Computed values

r2SCAN gives Ra$_2$CaC$_6$O$_6$N$_6$ (R$\bar{3}$) an electron density-of-states effective mass of 9.1 m_e, a conduction band effective density of states N$_c$ at room temperature of 6.9e+20 cm⁻³, an E$_{CB2}$ − E$_{CB1}$ of 0.00 eV, an effective mass of holes of 7.9 m_e, a hole DOS effective mass of 16 m_e and a VB effective density of states at room temperature of 1.6e+21 cm⁻³.

r²SCAN+rVV10 predicts that Cs$_5$PmO$_4$ (Pmmn) has an electron density-of-states effective mass of 0.50 m_e, a conduction band effective density of states N$_c$ at room temperature of 8.9e+18 cm⁻³, an E$_{CB2}$ − E$_{CB1}$ of 0.73 eV, an effective mass of holes of 2.6 m_e, a hole DOS effective mass of 2.6 m_e and a VB effective density of states at room temperature of 1e+20 cm⁻³.

r²SCAN+rVV10 predicts that PdS$_6$Br$_2$ (P$\bar{1}$) has an electron density-of-states effective mass of 4.1 m_e, a conduction band effective density of states N$_c$ at room temperature of 2.1e+20 cm⁻³, an E$_{CB2}$ − E$_{CB1}$ of 0.90 eV, an effective mass of holes of 1.5 m_e, a hole DOS effective mass of 1.7 m_e and a VB effective density of states at room temperature of 5.4e+19 cm⁻³.

r²SCAN+rVV10 predicts that Rb2NaSrCl5 (Cmc21) has an electron density-of-states effective mass of 0.44 m_e, a conduction band effective density of states N$_c$ at room temperature of 7.3e+18 cm⁻³, an E$_{CB2}$ − E$_{CB1}$ of 0.25 eV, an effective mass of holes of 17 m_e, a hole DOS effective mass of 12 m_e and a VB effective density of states at room temperature of 9.8e+20 cm⁻³.

r²SCAN+rVV10 predicts that K$_2$SrCu$_2$Cl$_6$ (C2/m) has an electron density-of-states effective mass of 0.49 m_e, a conduction band effective density of states N$_c$ at room temperature of 8.5e+18 cm⁻³, an E$_{CB2}$ − E$_{CB1}$ of 0.91 eV, an effective mass of holes of 5.1 m_e, a hole DOS effective mass of 5.9 m_e and a VB effective density of states at room temperature of 3.6e+20 cm⁻³.

r2SCAN gives Cs$_2$Mo$_3$O$_{10}$ (C2/c) an electron density-of-states effective mass of 15 m_e, a conduction band effective density of states N$_c$ at room temperature of 1.5e+21 cm⁻³, an E$_{CB2}$ − E$_{CB1}$ of 0.00 eV, an effective mass of holes of 12 m_e, a hole DOS effective mass of 9.3 m_e and a VB effective density of states at room temperature of 7.1e+20 cm⁻³.

r2SCAN predicts that GdGa3(BO3)4 (R32) has an electron density-of-states effective mass of 22 m_e, a conduction band effective density of states N$_c$ at room temperature of 2.5e+21 cm⁻³, a separation between the lowest conduction band and the next one of the same spin of 0.00 eV, a separation between the spin-up and spin-down conduction band minima of 1.18 eV, an effective mass of holes of 5.2 m_e and a hole DOS effective mass of 7.6 m_e.

r²SCAN+rVV10 gives AlSiPS (P3m1) an electron density-of-states effective mass of 1.4 m_e, a conduction band effective density of states N$_c$ at room temperature of 4e+19 cm⁻³, an E$_{CB2}$ − E$_{CB1}$ of 0.41 eV, an effective mass of holes of 0.58 m_e, a hole DOS effective mass of 1.7 m_e and a VB effective density of states at room temperature of 5.5e+19 cm⁻³.